First-principles data

Calculations on B$_{2}$Ta$_{3}$ in No. 127 with PBEsol yield a unit cell volume of 124.1 Å³ and a number of formula units Z of 2. Calculations on AuGa$_{2}$Mg in No. 186 with r2SCAN yield a unit cell volume (8 atoms) of 147.8 Å³. Calculations on BiF$_{3}$ in No. 63 with LDA yield a unit cell volume of 208.2 Å³ and a number of formula units Z of 4. Calculations on CoFe$_{3}$ in No. 123 with MEAM (force field) yield a unit cell volume of 46.55 Å³ and a number of atoms in the cell of 4. With PBEsol, we obtain for ScAlN2 in P4/mmm a unit cell volume (4 atoms) of 39.68 Å³. With WC, we obtain for LaSi$_{2}$ in No. 213 a unit cell volume (Z = 4) of 260.3 Å³. With optB86b-vdW, we obtain for KO$_{8}$W$_{2}$Yb in No. 15 a unit cell volume (48 atoms) of 625.4 Å³. With LDA, we obtain for GaO$_{2}$Pd in No. 166 a unit cell volume (hexagonal axes) of 130.9 Å³ and a number of atoms in the cell of 12. Calculations on FePd in No. 166 with SevenNet-0 (machine-learned potential) yield a unit cell volume (hexagonal axes, 6 atoms) of 82.87 Å³ and a volume per atom of 13.81 Å³. With r2SCAN, we obtain for Fe$_{7}$IrNb$_{8}$Sb$_{8}$ in No. 160 a unit cell volume (hexagonal axes, Z = 3) of 1298 Å³ and a volume per atom of 18.03 Å³. With r2SCAN, we obtain for AgIn$_{5}$Y$_{6}$ in No. 65 a unit cell volume (Z = 2) of 627.6 Å³ and a volume per atom of 26.15 Å³. With r2SCAN, we obtain for Li2UF8 in I4/mmm a unit cell volume of 269.9 Å³ and a number of atoms in the cell of 22. Calculations on AlC$_{3}$Nb$_{4}$ MAX phase with PET-OMAD-S (machine-learned potential) yield a unit cell volume of 203.9 Å³ and a number of atoms in the cell of 16. With r2SCAN, we obtain for Al$_{2}$In$_{5}$Ti$_{4}$ in No. 10 a unit cell volume of 210.3 Å³, a number of formula units Z of 1 and a volume per atom of 19.12 Å³. Calculations on Ge$_{2}$InNbO$_{8}$ in No. 119 with PET-OMat-S (machine-learned potential) yield a unit cell volume of 285.4 Å³ and a number of atoms in the cell of 24. Calculations on Ir$_{2}$MgSi in No. 225 with r2SCAN yield a unit cell volume (Z = 4) of 213.9 Å³. With PBEsol, we obtain for Si$_{3}$Sn$_{2}$ in No. 44 a unit cell volume of 506.1 Å³, a number of formula units Z of 4 and a volume per atom of 25.31 Å³. Calculations on HfS$_{3}$ in No. 11 with r2SCAN+rVV10 yield a unit cell volume of 163.5 Å³ and a number of formula units Z of 2. Calculations on HfCo2Ga in Fm-3m with TPSS yield a unit cell volume of 212.8 Å³ and a number of formula units Z of 4. With MACE-MPA-0 (machine-learned potential), we obtain for CFe$_{6}$SeZn$_{2}$ in No. 123 a unit cell volume of 134.9 Å³, a number of formula units Z of 1 and a volume per atom of 13.49 Å³. Calculations on Hf$_{2}$KLaO$_{6}$ in No. 123 with PBE yield a unit cell volume of 141.5 Å³ and a number of formula units Z of 1. With PET-OMat-S (machine-learned potential), we obtain for Ge$_{4}$Si$_{2}$Ta$_{3}$ in No. 5 a unit cell volume (Z = 2) of 285.6 Å³. With r2SCAN+D3(BJ), we obtain for Al$_{3}$InP$_{4}$ in No. 215 a unit cell volume of 171.0 Å³ and a number of formula units Z of 1. With r2SCAN, we obtain for GeLi$_{4}$Mg in No. 164 a unit cell volume of 208.9 Å³ and a number of atoms in the cell of 12.